DFT results

formula	space group	case	method	remark	result
Zr6N5	C2/m	-	r2SCAN, for the best-conducting or the mean polarisation	above a zero of ε1 at 3.88 eV that is too damped to count	lowest plasmon excitation energy (polarization-averaged or polarized along the best-conducting direction) 15.23 eV
In2Ag7Mg2	Imm2, orthorhombic	-	DFT-r2SCAN	-	unscreened plasma energy of the conduction electrons 6.05 eV; minimum Drude plasma frequency over polarization directions 5.31 eV; lowest plasmon excitation energy 7.76 eV; quasi-static Q_LSPR (−ε1/ε2) at 633 nm 1.1; αs (opaque sample) 22 %; visible light transmittance of a 10 nm film 25 %
AlCr2B2	P4/mbm, tetragonal	-	DFT-r2SCAN	-	DOS at the Fermi level 0.42 per eV per atom
InPd2La	P63/mmc, hexagonal	neutral V_Pd, Pd-rich	DFT-r2SCAN	-	formation energy without structural relaxation 1.45 eV; total magnetic moment change ΔM 0.0 μB